Simulation summary

interface of InAs with In₀.₃₇₅Al₀.₆₂₅As₀.₃₁₂₅Sb₀.₆₈₇₅ on a (001) InAs substrate / HSE06 with spin–orbit coupling / electron barrier from the first layer into the second 1.191 eV / hole barrier from the first layer into the second -0.263 eV / computed first layer's gap 0.300 eV / computed second layer's gap 1.227 eV
orthorhombic AlAuSe₂ in Ibam, #72, aluminum interstitial, at the allowed chemical potentials that minimize its formation energy / r2SCAN+rVV10 with HSE06 band edges / formation energy with Fermi level at valence band top (charge +3) 3.70 eV / formation energy with Fermi level at valence band top (charge +2) 3.57 eV / formation energy with Fermi level at valence band top (charge +1) 3.84 eV / formation energy with Fermi level at valence band top (charge 0) 4.41 eV